DFT results

At the r2SCAN + SOC level, AuFe2MnN [P4/mmm, #123] shows a MAE per unit volume of 1.97 MJ/m³, an E_MAE of 0.25 meV per magnetic atom, an anisotropy field of 2.9 T, a magnetic hardness parameter √(K/(μ₀M_s²)) of 0.91, a theoretical limit of the magnetic energy product (BH)_max of 600 kJ/m³ and a spin part of the magnetisation of 1.74 T.
According to r2SCAN + SOC, Fe3NbTi2 [P4/mmm, #123] has a MAE per unit volume of -0.24 MJ/m³, an E_MAE of -0.042 meV per magnetic atom and a spin part of the magnetisation of 0.29 T.
According to r2SCAN + SOC, MnHfB4 [Cmmm, #65] has a MAE per unit volume of 0.11 MJ/m³ and an E_MAE of 0.035 meV per magnetic atom.
According to r2SCAN + SOC, OsBaCl6 [R-3m, #166] (remark: may be wrong, to judge by measurements) has a MAE per unit volume of -60.1 MJ/m³ and an E_MAE of -76 meV per magnetic atom.
At the r2SCAN + SOC level, FeZr2S4 [Cm] shows a MAE per unit volume of 0.13 MJ/m³ and an E_MAE of 0.12 meV per magnetic atom.
At the r2SCAN + SOC level, brannerite-type MnV2O6 [C2/m] shows a MAE per unit volume of 0.022 MJ/m³, an E_MAE of 0.014 meV per magnetic atom and a spin part of the magnetisation of 0.57 T.
According to r2SCAN + SOC, potassium hexachloromanganate(II) (K4MnCl6) [Im-3m, #229] has a MAE per unit volume of 0.0010 MJ/m³.
According to r2SCAN + SOC, AgMn2Se4 [P2/m] has a MAE per unit volume of 0.42 MJ/m³, an E_MAE of 0.20 meV per magnetic atom, an anisotropy field of 2.0 T, a magnetic hardness parameter √(K/(μ₀M_s²)) of 1.35, a theoretical limit of the magnetic energy product (BH)_max of 57 kJ/m³ and a spin part of the magnetisation of 0.53 T.
According to r2SCAN + SOC, ZnMnTeSe [R3m] has a MAE per unit volume of 0.14 MJ/m³ and an E_MAE of 0.090 meV per magnetic atom.
At the r2SCAN + SOC level, Zn2Ni15Ca2 [R-3m, #166] shows a MAE per unit volume of 1.19 MJ/m³, an E_MAE of 0.12 meV per magnetic atom, an anisotropy field of 8.5 T, a magnetic hardness parameter √(K/(μ₀M_s²)) of 3.47, a theoretical limit of the magnetic energy product (BH)_max of 25 kJ/m³ and a spin part of the magnetisation of 0.35 T.
According to r2SCAN + SOC, hohmannite (Fe2O(SO4)2·8H2O) has a MAE per unit volume of 0.028 MJ/m³ and an E_MAE of 0.029 meV per magnetic atom.
According to r2SCAN + SOC, V2TaMnO8 [Cmmm, #65] has a MAE per unit volume of 0.019 MJ/m³, an E_MAE of 0.0050 meV per magnetic atom and a spin part of the magnetisation of 0.56 T.
At the r2SCAN + SOC level, FeMgSc3 [Pmma, #51] shows a MAE per unit volume of 0.30 MJ/m³ and an E_MAE of 0.20 meV per magnetic atom.
According to r2SCAN + SOC, Rh3Co3CaAs4 [P-6m2, #187] has a MAE per unit volume of 0.24 MJ/m³ and an E_MAE of 0.079 meV per magnetic atom.
At the r2SCAN + SOC level, Zn2FeMn [I4/mmm, #139] shows a MAE per unit volume of 1.69 MJ/m³, an E_MAE of 0.28 meV per magnetic atom, an anisotropy field of 3.3 T, a magnetic hardness parameter √(K/(μ₀M_s²)) of 1.12, a theoretical limit of the magnetic energy product (BH)_max of 335 kJ/m³ and a spin part of the magnetisation of 1.30 T.
At the r2SCAN + SOC level, RhMn2S6 [C2/m, #12] shows a MAE per unit volume of 0.15 MJ/m³, an E_MAE of 0.075 meV per magnetic atom, an anisotropy field of 0.97 T, a magnetic hardness parameter √(K/(μ₀M_s²)) of 1.14, a theoretical limit of the magnetic energy product (BH)_max of 28 kJ/m³ and a spin part of the magnetisation of 0.38 T.
At the r2SCAN + SOC level, CuPdNi3 [C2/m, #12] shows a MAE per unit volume of 0.36 MJ/m³, an E_MAE of 0.044 meV per magnetic atom, an anisotropy field of 1.9 T, a magnetic hardness parameter √(K/(μ₀M_s²)) of 1.40, a theoretical limit of the magnetic energy product (BH)_max of 46 kJ/m³ and a spin part of the magnetisation of 0.48 T.
According to r2SCAN + SOC, InMnF6 [P-1, #2] has a MAE per unit volume of 1.14 MJ/m³, an E_MAE of 0.77 meV per magnetic atom, an anisotropy field of 6.6 T, a magnetic hardness parameter √(K/(μ₀M_s²)) of 2.76, a theoretical limit of the magnetic energy product (BH)_max of 37 kJ/m³ and a spin part of the magnetisation of 0.43 T.
According to r2SCAN + SOC, Ru4FeTa3 [Pmmm, #47] has a MAE per unit volume of 0.46 MJ/m³ and an E_MAE of 0.35 meV per magnetic atom.
At the r2SCAN + SOC level, Cu4Pt3Ni2 [C2/m, #12] shows a MAE per unit volume of 2.39 MJ/m³, an E_MAE of 0.85 meV per magnetic atom and a spin part of the magnetisation of 0.20 T.
At the r2SCAN + SOC level, Ga5Rh4Mn [P4/mmm, #123] shows a MAE per unit volume of 0.77 MJ/m³, an E_MAE of 0.65 meV per magnetic atom, an anisotropy field of 8.0 T, a magnetic hardness parameter √(K/(μ₀M_s²)) of 4.08, a theoretical limit of the magnetic energy product (BH)_max of 12 kJ/m³ and a spin part of the magnetisation of 0.24 T.
At the r2SCAN + SOC level, Pt8Ni2Mn [C2/m, #12] shows a MAE per unit volume of 4.02 MJ/m³, an E_MAE of 1.3 meV per magnetic atom, an anisotropy field of 17 T, a magnetic hardness parameter √(K/(μ₀M_s²)) of 3.73, a theoretical limit of the magnetic energy product (BH)_max of 72 kJ/m³ and a spin part of the magnetisation of 0.60 T.
At the r2SCAN + SOC level, CrHgKF6 [P-31c, #163] shows a MAE per unit volume of 0.043 MJ/m³ and an E_MAE of 0.040 meV per magnetic atom.
At the r2SCAN + SOC level, V8MoCr2 [C2/m] shows a MAE per unit volume of 0.029 MJ/m³ and an E_MAE of 0.0044 meV per magnetic atom.
At the r2SCAN + SOC level, RhCr2B2 [Immm, #71] shows a MAE per unit volume of 1.53 MJ/m³ and an E_MAE of 0.25 meV per magnetic atom.
At the r2SCAN + SOC level, Al2Au4Mn [I4/mmm, #139] shows a MAE per unit volume of -2.32 MJ/m³ and an E_MAE of -1.8 meV per magnetic atom.
According to r2SCAN + SOC, CeMnAs2O8 [I-4m2, #119] has a MAE per unit volume of 0.057 MJ/m³ and an E_MAE of 0.055 meV per magnetic atom.
According to r2SCAN + SOC, Ru4VHf3 [P4/mmm, #123] has a MAE per unit volume of 0.067 MJ/m³ and an E_MAE of 0.054 meV per magnetic atom.
According to r2SCAN + SOC, TlMgVCl6 [C2/c] has a MAE per unit volume of 0.0033 MJ/m³, an E_MAE of 0.0049 meV per magnetic atom and a spin part of the magnetisation of 0.10 T.
According to r2SCAN + SOC, Ir3Co4 [I4/mmm, #139] has a MAE per unit volume of 14.6 MJ/m³ and an E_MAE of 2.0 meV per magnetic atom.
At the r2SCAN + SOC level, IrCoFe [I4mm, #107] shows a MAE per unit volume of 10.6 MJ/m³, an E_MAE of 1.3 meV per magnetic atom, an anisotropy field of 15 T, a magnetic hardness parameter √(K/(μ₀M_s²)) of 2.01, a theoretical limit of the magnetic energy product (BH)_max of 658 kJ/m³ and a spin part of the magnetisation of 1.82 T.
At the r2SCAN + SOC level, Fe2YSiB [I4mm, #107] shows a MAE per unit volume of 1.57 MJ/m³ and an E_MAE of 0.33 meV per magnetic atom.